Cu$_{6}$MgS$_{6}$ [R-3m] | r2SCAN | width of hyperbolic range 0.26 eV | mean interband ε2 from 800 to 2500 nm 5.1
KGeNO(100) surface [Pca2$_{1}$], 5.7 Å thick layer | LDA (remark: doubtful: it includes the strain energy of another functional's geometry) | surface energy 1.0 J/m²
Ba$_{2}$Ca$_{3}$Bi$_{4}$ [P2$_{1}$/c] | r²SCAN+rVV10 | elastic constant (C11) 58.4 GPa | elastic constant (C12) 22.4 GPa | elastic constant (C13) 22.8 GPa | elastic constant (C22) 55.1 GPa | elastic constant (C23) 16.5 GPa | elastic constant (C33) 62.1 GPa
yttrium francisite (YCu$_{3}$O$_{2}$(SeO$_{3}$)$_{2}$Cl) | r2SCAN | bulk over shear modulus 2.66 | longitudinal sound speed 5.43 km/s | transverse sound speed 2.71 km/s | mean sound speed 3.05 km/s | Debye temperature 377 K | minimum lattice thermal conductivity 1.0 W/(m K)
CuAlP2S6 [R3] | r²SCAN+rVV10 | highest phonon frequency 602 cm-1 | highest longitudinal phonon frequency at gamma 591 cm-1 | mean phonon frequency 278 cm-1 | Debye temperature of the mean phonon frequency 534 K | widest phonon gap 74 cm-1 | zero point energy 51.8 meV/atom
TaNb$_{5}$As$_{2}$P$_{4}$ [Imm2], (001) plane strained biaxially by -3% | r²SCAN+SOC | energy relative to the unstrained cell 34.74 meV/atom | mean in-plane stress, positive in tension -11.23 GPa
TlCu$_{3}$S$_{2}$ [P-3m1] | PBEsol (remark: without LO-TO splitting) | highest zone-center phonon frequency 434 cm⁻¹
Ni$_{2}$IrZn$_{4}$ [I4/mmm] | r2SCAN | field gradient Vzz (Ni) -2.95 ×10²¹ V/m² | field gradient's asymmetry (Ni) 0.81 | quadrupole coupling size (Ni) 11.6 MHz | highest NQR line (Ni) 6.38 MHz | field gradient's asymmetry (Zn) 1
La$_{4}$Ag$_{3}$Zn [P4/mmm], at a pressure of 2 GPa | HSE06 | lowest optical phonon at the zone centre (negative if imaginary) 40.79 cm⁻¹
ScMnSn2 [Pbam] | r2SCAN | net magnetic moment 0.8 μB per atom
ordered CdTe$_{0.5}$S$_{0.5}$ [R3m], holes | r²SCAN + SOC (remark: The undoped crystal's own electrons and holes change the coefficient by 10 μV/K or more up to 10¹⁹ per cm³ at 600 K and up to 10¹⁹ at 900 K, and the second set's often at heavier doping and lower temperature too. Those values, of which some even have their sign reversed, hang on the gap, and on giving electrons and holes the same relaxation time. r2SCAN usually makes a gap too narrow. HSE06 gives these bands a gap of 0.59 eV) | Seebeck coefficient at 300 K (doping 1e+18 per cm³) 393 μV/K | Seebeck coefficient at 300 K (doping 1e+19 per cm³) 214 μV/K | Seebeck coefficient at 300 K (doping 1e+20 per cm³) 81 μV/K | Seebeck coefficient at 300 K (doping 1e+21 per cm³) 21 μV/K
Ba2Pt3SnO12 [Cm] | r2SCAN | mean Bader basin volume (Ba) 27.4 Å³ | mean Bader basin volume (Pt) 11.7 Å³ | mean Bader basin volume (Sn) 10.2 Å³ | mean Bader basin volume (O) 13.1 Å³
Li$_{5}$NpS$_{6}$ [C2/m] | r2SCAN | energy above hull 126 meV/atom | cohesive energy 3.80 eV/atom | density 3.61 g/cm³
Heusler ZrNi$_{2}$In | r2SCAN (remark: without LO-TO splitting) | highest zone-center phonon frequency 202 cm⁻¹
Sr$_{2}$NbO$_{3}$N [Cmcm], holes | r²SCAN + SOC (remark: The undoped crystal's own electrons and holes change the coefficient by 10 μV/K or more up to 10¹⁸ per cm³ at 900 K, and the second set's often at heavier doping and lower temperature too. Those values hang on the gap, and on giving electrons and holes the same relaxation time. r2SCAN usually makes a gap too narrow. HSE06 gives these bands a gap of 1.52 eV) | Seebeck coefficient at 600 K (doping 1e+18 per cm³) 586 μV/K | Seebeck coefficient at 600 K (doping 1e+19 per cm³) 388 μV/K | Seebeck coefficient at 600 K (doping 1e+20 per cm³) 192 μV/K | Seebeck coefficient at 600 K (doping 1e+21 per cm³) 41 μV/K
rhombohedral BiAlO3 [R3c] | HSE06 | volume 11 Å³ per atom